DFT-r2SCAN run on Ta5Ru (space group P4/mmm) finished: unit cell volume (6 atoms) = 103.2 Å³
DFT-r2SCAN run on ZrO2 (space group Pbcn) finished: unit cell volume (Z = 4) = 149.5 Å³
r2SCAN+U run on SrCa8Cu7F32 (space group Pmmm) finished: volume of the conventional unit cell (48 atoms) = 614.9 Å³, volume per atom = 12.81 Å³
DFT-r2SCAN run on K2TiS3 (space group Amm2) finished: unit cell volume = 972.7 Å³, number of atoms in the cell = 36, volume per atom = 27.02 Å³
PET-OMat-S (machine-learned potential) run on Cs2NbF4 (space group I4/mmm) finished: unit-cell volume (Z = 2) = 305.6 Å³
EAM (force field) run on W2Mo (space group Cmme) finished: unit cell volume = 189.6 Å³, number of atoms in the cell = 12, volume per atom = 15.80 Å³
DFT-PBE run on CdZnSe2 (space group P-4m2) finished: volume of the unit cell = 105.7 Å³, number of formula units Z = 1
r2SCAN+rVV10 run on Cd2ICl (space group P3m1) finished: unit-cell volume = 127.8 Å³, number of formula units Z = 1, volume per atom = 31.94 Å³
DFT-HSE06 run on Sc3CoRh2Pt6 (space group C2/m) (remark: doubtful) finished: unit cell volume = 368.1 Å³, number of formula units Z = 2
r2SCAN+D3 run on PbFCl-type strontium fluorochloride finished: cell volume V (6 atoms) = 117.0 Å³
HSE06+D3 run on C5H4F2OS2 (space group C2/c) finished: unit-cell volume = 737.4 Å³, number of formula units Z = 4, volume per atom = 13.17 Å³
r2SCAN+rVV10 run on Ge7OsTe16 (space group I-4) finished: volume of the unit cell = 1574 Å³, number of atoms in the cell = 48
DFT-PBEsol run on Pb6CdS7 (space group I4/mmm) finished: volume of the unit cell = 698.1 Å³, number of formula units Z = 2
DFT-PBE run on V2ZnC MAX phase finished: cell volume (Z = 2) = 96.24 Å³
PET-OMat-S (machine-learned potential) run on TaCrP (space group P-62m) finished: cell volume = 119.2 Å³, number of formula units Z = 3
DFT-PBEsol run on Y4P3Bi (space group Pm-3m) finished: unit cell volume = 192.8 Å³, number of atoms in the cell = 8
DFT-PBE run on GaAlO3 (space group Cm) finished: unit cell volume = 206.4 Å³, number of formula units Z = 4, volume per atom = 10.32 Å³
DFT-r2SCAN run on MgAg2Sn (space group P4/mmm) finished: unit-cell volume = 77.69 Å³, number of atoms in the cell = 4
BLYP run on BaHfSi3O9 (space group P-6c2) finished: cell volume V = 417.5 Å³, number of formula units Z = 2
DFT-PBEsol run on MgCd2Zn3Te6 (space group Cm) finished: conventional cell volume = 739.6 Å³, number of formula units Z = 2
DFT-r2SCAN run on La6CoIr (space group R-3) finished: volume of the conventional unit cell (hexagonal axes, Z = 3) = 822.0 Å³, volume per atom = 34.25 Å³
DFT-r2SCAN run on L12 NbZn3 (space group Pm-3m) finished: unit cell volume (4 atoms) = 59.55 Å³
DFT-r2SCAN run on L12 lanthanum tristannide (space group Pm-3m) finished: cell volume V (4 atoms) = 110.6 Å³, volume per atom = 27.66 Å³
DFT-r2SCAN run on wurtzite indium phosphide (space group P63mc) finished: conventional cell volume (4 atoms) = 103.0 Å³, volume per atom = 25.76 Å³
DFT-r2SCAN run on Cu7Te4 (space group P-3m1) finished: cell volume V = 433.8 Å³, number of atoms in the cell = 22, volume per atom = 19.72 Å³
MACE-MPA-0 (machine-learned potential) run on Ir4CuNi3 (space group P-1) finished: conventional cell volume = 207.7 Å³, number of atoms in the cell = 16
DFT-r2SCAN run on Ba4Sr3Au (space group P4/mmm) finished: cell volume V (8 atoms) = 424.5 Å³
SevenNet-0 (machine-learned potential) run on ZnY2F8 (space group C2/m) finished: unit-cell volume = 302.0 Å³, number of formula units Z = 2
DFT-PBEsol run on Zr4GeC2As (space group P-6m2) finished: unit cell volume (8 atoms) = 128.7 Å³
DFT-HSE06 run on Na3Sn2ClF6 (space group R-3c) finished: volume of the unit cell (hexagonal axes) = 1282 Å³, number of atoms in the cell = 72, volume per atom = 17.80 Å³
r2SCAN+rVV10 run on Ba2Mg(BO3)2 (space group R-3m) finished: unit cell volume (hexagonal axes) = 404.6 Å³, number of atoms in the cell = 33, volume per atom = 12.26 Å³
rev-vdW-DF2 run on Ge4As2Te7 (space group R3m) finished: unit cell volume (hexagonal axes, Z = 3) = 1079 Å³